Within DFT (r2SCAN), CsZnI3 in Cmc21 is found to have a minimum optical phonon frequency ω_min at the Γ point (imaginary modes negative) of 17.43 cm^-1, an average electronic part of the relative permittivity of 3.378 and a long-wavelength index of refraction (isotropic average) of 1.838.
InAl2P3 in I-4m2 (pressure: 8 GPa) was studied in DFT-PBEsol, where its minimum optical phonon frequency ω_min at the Γ point (imaginary modes negative) equals 70.08 cm^-1, its orientation-averaged phonon thermal conductivity at 300 K equals 21.08 W m-1 K-1, its κ_L (⊥ c, 300 K) equals 24.82 W m-1 K-1 and its lattice thermal conductivity (κ_xx + κ_yy + κ_zz)/3 at 300 K with one isotope per element equals 21.12 W m-1 K-1.
NbRu2Al in Fm-3m was studied in DFT-PBEsol, where its minimum optical phonon frequency ω_min at the Γ point (imaginary modes negative) equals 202.0 cm^-1.
Within DFT-PBEsol, Ga2AlNP2 in I-4m2 (uniaxially strained by +3% along [001]) is found to have a minimum optical phonon frequency ω_min at the Γ point (imaginary modes negative) of 107.8 cm^-1, an orientation-averaged phonon thermal conductivity at 300 K of 23.23 W m-1 K-1, a κ_L (⊥ c, 300 K) of 25.12 W m-1 K-1 and a lattice thermal conductivity (κ_xx + κ_yy + κ_zz)/3 at 300 K with one isotope per element of 23.68 W m-1 K-1.
Within DFT-PBEsol, AuCu7 in Fm-3m is found to have a minimum optical phonon frequency ω_min at the Γ point (imaginary modes negative) of 86.70 cm^-1, a total EPC strength λ of 0.139 and an electron MFP at 300 K of 31.72 nm.
CdHg2ZnTe4 in P-4m2 (-1% (110) biaxial strain) was studied in Stillinger-Weber (force field), where its minimum optical phonon frequency ω_min at the Γ point (imaginary modes negative) equals 36.17 cm^-1.
Within optPBE-vdW, Sr2GeI6 in R-3m is found to have a minimum optical phonon frequency ω_min at the Γ point (imaginary modes negative) of -41.03 cm^-1.
Within PET-OMat-S (machine-learned potential), MgCdHg4Te6 in P3m1 (+1.5% biaxial strain in the (0001) plane) is found to have a minimum optical phonon frequency ω_min at the Γ point (imaginary modes negative) of 16.10 cm^-1.
Within DFT-PBEsol, In2SnTe in I-42d is found to have a minimum optical phonon frequency ω_min at the Γ point (imaginary modes negative) of 31.81 cm^-1.
Within DFT (r2SCAN), W2IrNi in Pmm2 (uniaxially strained by -3% along [100]) is found to have a minimum optical phonon frequency ω_min at the Γ point (imaginary modes negative) of 89.59 cm^-1.
Within DFT (r2SCAN), La2O2Se in P-3m1 is found to have a minimum optical phonon frequency ω_min at the Γ point (imaginary modes negative) of 102.1 cm^-1, an orientation-averaged phonon thermal conductivity at 300 K of 10.39 W m-1 K-1, a κ_L (⊥ c, 300 K) of 11.08 W m-1 K-1, a c-axis lattice thermal conductivity at 300 K of 8.996 W m-1 K-1 and a lattice thermal conductivity (κ_xx + κ_yy + κ_zz)/3 at 300 K with one isotope per element of 10.59 W m-1 K-1.
BaPtSnGe2 in I4mm was studied in DFT-PBEsol, where its minimum optical phonon frequency ω_min at the Γ point (imaginary modes negative) equals 73.59 cm^-1, its ρ_ph(300 K) in the ab plane equals 15.18 μΩ cm, its e-ph resistivity at 300 K (I ∥ c) equals 26.45 μΩ cm, its total EPC strength λ equals 0.376 and its electron MFP at 300 K equals 9.992 nm.
Within hybrid DFT (HSE06), Cs3SO4Br in P-43m is found to have a minimum optical phonon frequency ω_min at the Γ point (imaginary modes negative) of -44.07 cm^-1.
Within MACE-MPA-0 (machine-learned potential), Al3SiCP2N in Pm is found to have a minimum optical phonon frequency ω_min at the Γ point (imaginary modes negative) of 132.8 cm^-1.
Within optPBE-vdW, Sb4Se3 in R-3m (+1% uniaxial strain along [1-100]) is found to have a minimum optical phonon frequency ω_min at the Γ point (imaginary modes negative) of 25.93 cm^-1.
PbZnSSe in P63mc (at 3 GPa) was studied in r2SCAN+rVV10, where its minimum optical phonon frequency ω_min at the Γ point (imaginary modes negative) equals 21.47 cm^-1.